Calculated properties

[PBEsol+DMFT] Tb2Pd2In (P4/mbm), (100) surface, 3.8 Å film: electronic specific-heat coefficient γ = 9.900 mJ/(mol K²)
[r²SCAN] Mo2CoB2 (Immm): constant-pressure heat capacity at 300 K = 99.5 J/(mol K), heat capacity per unit mass at 300 K = 0.365 J g⁻¹ K⁻¹, electronic heat capacity = 2.0 J/(mol K)
[PBEsol+DMFT] Co3Rh5 (P4/mmm): electronic specific-heat coefficient γ = 66.104 mJ/(mol K²)
[PBEsol+DMFT] Ti2Pt2S3Se5 (Pm): electronic specific-heat coefficient γ = 2.94 mJ/(mol K²)
[r²SCAN] BaLaAu2Sn2 (P-3m1): energy above hull (E_hull) = 15 meV/atom, E_coh per atom = 4.09 eV atom⁻¹, DOS at the Fermi level = 0.44 per eV per atom, bare Sommerfeld coefficient = 6.24 mJ/(mol K²), calculated density = 8.64 g cm⁻³, energy of formation including the spin-orbit interaction = -0.877 eV atom⁻¹
[r²SCAN] Zr3Rh7Si4 (C2/m): energy above hull (E_hull) = 0.0 meV/atom, E_coh per atom = 6.33 eV atom⁻¹, DOS at the Fermi level = 0.47 per eV per atom, bare Sommerfeld coefficient = 15.5 mJ/(mol K²), calculated density = 8.68 g cm⁻³
[r2SCAN+rVV10, harmonic, at constant volume] Bi2S3 (R-3m): r2SCAN harmonic phonon heat capacity at 298 K = 118.5 J/(mol K) [measured: Bi2S3 (Pnma): heat capacity = 122.2 J/(mol K) (298 K)]
[r2SCAN+rVV10] Ba4P (Cm): energy above hull (E_hull) = 38 meV/atom, E_coh per atom = 3.09 eV atom⁻¹, DOS at the Fermi level = 0.58 per eV per atom, bare Sommerfeld coefficient = 6.80 mJ/(mol K²), calculated density = 3.95 g cm⁻³
[r²SCAN] InP3O9 (Cc): S_vib(50 K) = 17 J/(mol K), S_vib(100 K) = 57 J/(mol K), S_vib(200 K) = 139 J/(mol K), S_vib(298 K) = 211 J/(mol K), S_vib(600 K) = 380 J/(mol K), S_vib(1000 K) = 526 J/(mol K)
[r²SCAN] URuH5 (Immm): energy above hull (E_hull) = 0.0 meV/atom, E_coh per atom = 3.67 eV atom⁻¹, DOS at the Fermi level = 0.34 per eV per atom, bare Sommerfeld coefficient = 5.67 mJ/(mol K²), calculated density = 9.38 g cm⁻³, energy of formation including the spin-orbit interaction = -0.318 eV atom⁻¹
[r²SCAN] Ca4Ru6O19 (I23): CV at 50 K = 81 J/(mol K), CV at 100 K = 218 J/(mol K), CV at 200 K = 435 J/(mol K), CV at 298 K = 551 J/(mol K), CV at 600 K = 670 J/(mol K), CV at 1000 K = 705 J/(mol K)
[r²SCAN] MgPtSn2 (P21/m): energy above hull (E_hull) = 138 meV/atom, E_coh per atom = 3.89 eV atom⁻¹, DOS at the Fermi level = 0.29 per eV per atom, bare Sommerfeld coefficient = 2.76 mJ/(mol K²), calculated density = 8.86 g cm⁻³, energy of formation including the spin-orbit interaction = -0.393 eV atom⁻¹
[r2SCAN+rVV10] CsBrF (I4/mmm): CV at 50 K = 38.1 J/(mol K), CV at 100 K = 58.2 J/(mol K), CV at 200 K = 69.6 J/(mol K), CV at 298 K = 72.3 J/(mol K), CV at 600 K = 74.1 J/(mol K), CV at 1000 K = 74.7 J/(mol K)
[r²SCAN] YNbO4 (I41/amd): CV at 50 K = 21.0 J/(mol K), CV at 100 K = 58.2 J/(mol K), CV at 200 K = 96.6 J/(mol K), CV at 298 K = 115.2 J/(mol K), CV at 600 K = 138.0 J/(mol K), CV at 1000 K = 145.2 J/(mol K)
[r²SCAN] Pu2Pd2In (P4/mbm): CV at 50 K = 77.0 J/(mol K), CV at 100 K = 109.0 J/(mol K), CV at 200 K = 120.5 J/(mol K), CV at 298 K = 122.5 J/(mol K), CV at 600 K = 124.0 J/(mol K), CV at 1000 K = 124.5 J/(mol K)
[r²SCAN] ZrFe3Zn9 (C2/m): energy above hull (E_hull) = 76 meV/atom, E_coh per atom = 2.60 eV atom⁻¹, DOS at the Fermi level = 0.39 per eV per atom, bare Sommerfeld coefficient = 12.0 mJ/(mol K²), calculated density = 7.61 g cm⁻³
[r²SCAN] MgCuIn2 (P4mm): energy above hull (E_hull) = 116 meV/atom, E_coh per atom = 2.60 eV atom⁻¹, DOS at the Fermi level = 0.41 per eV per atom, bare Sommerfeld coefficient = 3.92 mJ/(mol K²), calculated density = 6.49 g cm⁻³
[PBEsol+DMFT] MgScTi2N (P4/mmm): electronic specific-heat coefficient γ = 8.915 mJ/(mol K²)
[r²SCAN] orthorhombic Sc2W3O12: S_vib(50 K) = 49 J/(mol K), S_vib(100 K) = 128 J/(mol K), S_vib(200 K) = 275 J/(mol K), S_vib(298 K) = 389 J/(mol K), S_vib(600 K) = 636 J/(mol K), S_vib(1000 K) = 838 J/(mol K)
[r²SCAN] ScPd6Au2 (P42/mnm): energy above hull (E_hull) = 0.0 meV/atom, E_coh per atom = 4.41 eV atom⁻¹, DOS at the Fermi level = 0.46 per eV per atom, bare Sommerfeld coefficient = 9.72 mJ/(mol K²), calculated density = 12.58 g cm⁻³, energy of formation including the spin-orbit interaction = -0.474 eV atom⁻¹
[PBEsol+DMFT] Cu3NiSe4 (P-43m): electronic specific-heat coefficient γ = 13.320 mJ/(mol K²)
[r²SCAN] Cs2Ba2(CO3)3 (I213): CV at 50 K = 110 J/(mol K), CV at 100 K = 190 J/(mol K), CV at 200 K = 243 J/(mol K), CV at 298 K = 275 J/(mol K), CV at 600 K = 339 J/(mol K), CV at 1000 K = 373 J/(mol K)
[r²SCAN] YMg2Ni9 (R-3m): energy above hull (E_hull) = 0.0 meV/atom, E_coh per atom = 4.35 eV atom⁻¹, DOS at the Fermi level = 0.66 per eV per atom, bare Sommerfeld coefficient = 18.8 mJ/(mol K²), calculated density = 7.08 g cm⁻³
[r²SCAN] Nb3WMo6 (P21/m): energy above hull (E_hull) = 11 meV/atom, E_coh per atom = 6.20 eV atom⁻¹, DOS at the Fermi level = 0.43 per eV per atom, bare Sommerfeld coefficient = 10.2 mJ/(mol K²), calculated density = 10.59 g cm⁻³, energy of formation including the spin-orbit interaction = -0.098 eV atom⁻¹